Simulation summary

According to r2SCAN+rVV10, Ba2WS5 [I4mm] has a cell volume V of 432.6 Å³ and a number of atoms in the cell of 16.

According to DFT (r2SCAN), Cs2PoSeS [Imm2] has a cell volume V of 371.5 Å³ and a number of formula units Z of 2.

At the rSCAN level, MgAs2O6 [P-31m] shows a cell volume V of 88.95 Å³, a number of formula units Z of 1 and a volume per atom of 9.883 Å³.

At the DFT (r2SCAN) level, Tl2Cu3AcF12 [R-3m] shows a cell volume V (hexagonal axes, Z = 3) of 805.1 Å³.

According to r2SCAN+rVV10, Tl2InUTe4 [P2/m] has a cell volume V of 274.0 Å³, a number of atoms in the cell of 8 and a volume per atom of 34.25 Å³.

According to DFT (r2SCAN), TiVB3 [Pmma] has a cell volume V of 173.8 Å³, a number of formula units Z of 4 and a volume per atom of 8.690 Å³.

At the DFT (r2SCAN) level, YHf2N3 [P-3m1] shows a cell volume V (Z = 1) of 74.55 Å³.

According to PET-OMat-S (machine-learned potential), RbKMg2Sb2 [P4mm] has a cell volume V of 203.1 Å³ and a number of formula units Z of 1.